- NaLi2AgI4 in Aem2: PET-MAD-S 1.6+D3(BJ) (machine-learned potential) conventional cell volume (Z = 4) 1108 Å³
- InTe in R3m: PBE+D3(BJ) conventional cell volume (hexagonal axes) 422.1 Å³, number of atoms in the cell 12, volume per atom 35.18 Å³
- Si3GeSn2 in Imm2, orthorhombic: DFT (PBEsol) conventional cell volume (Z = 2) 299.0 Å³
- RuIr2NiSi8 in P2/m: DFT (PBE) conventional cell volume (12 atoms) 179.7 Å³
- Li2Be(CN2)2 in P4_2/nnm, tetragonal: hybrid DFT (HSE06) conventional cell volume (Z = 2) 216.5 Å³
- MgGa2H2F6 in P-3m1: r²SCAN+rVV10 conventional cell volume (Z = 1) 154.3 Å³
- IrTeBr in P3m1, trigonal: r²SCAN+D4 conventional cell volume (Z = 1) 77.67 Å³
- Al4ZrGeO10 in Amm2, orthorhombic: SevenNet-0 (machine-learned potential) conventional cell volume 346.8 Å³, number of atoms in the cell 32, volume per atom 10.84 Å³
- Ca3Ga2Ge4 in C2/m: DFT (PBEsol) conventional cell volume 389.2 Å³, number of atoms in the cell 18
- HfTe2 in P-3m1: vdW-DF conventional cell volume (Z = 1) 101.5 Å³
- La6C2As5H6 in R-3m, rhombohedral: r²SCAN+D4 conventional cell volume (hexagonal axes, 57 atoms) 1164 Å³
- Ca2Mg2As2O in I4/mmm: r²SCAN+rVV10 conventional cell volume (14 atoms) 262.9 Å³
- La4Al3GaO12 in P-1: DFT (PBEsol) conventional cell volume 220.4 Å³, number of formula units Z 1, volume per atom 11.02 Å³
- Ba3SrHg2Bi4 in Cm: PBE+D3 conventional cell volume (20 atoms) 794.5 Å³, volume per atom 39.73 Å³
- YCo2BGe in I4mm, tetragonal: MACE-MPA-0 (machine-learned potential) conventional cell volume (Z = 2) 137.3 Å³
- NaLi2Sb in P6_3mc, hexagonal: DFT-LDA conventional cell volume (Z = 2) 172.1 Å³, volume per atom 21.51 Å³
- Sc5MnRh6 in Immm, orthorhombic: DFT (r2SCAN) conventional cell volume 386.4 Å³, number of formula units Z 2
- CdGaSiN3 in Cc, monoclinic: MACE-MPA-0 (machine-learned potential) conventional cell volume (Z = 4) 288.3 Å³, volume per atom 12.01 Å³
- L10 PtNi: WC conventional cell volume 25.74 Å³, number of formula units Z 1
- SrLaPd2In4 in Amm2, orthorhombic: DFT (r2SCAN) conventional cell volume (16 atoms) 387.2 Å³
- Ba2ScFeO6 in Fm-3m: AM05 (remark: not the ground state) conventional cell volume 503.5 Å³, number of formula units Z 4
- CaLaFeCrO6 in Pc, monoclinic: r²SCAN+U conventional cell volume (20 atoms) 227.6 Å³
- CsCl-type ruthenium monosilicide: PET-OMAD-S (machine-learned potential) conventional cell volume 24.61 Å³, number of formula units Z 1
- Pt2Nb4N3 in R-3m, rhombohedral: DFT (r2SCAN) conventional cell volume (hexagonal axes) 341.0 Å³, number of atoms in the cell 27, volume per atom 12.63 Å³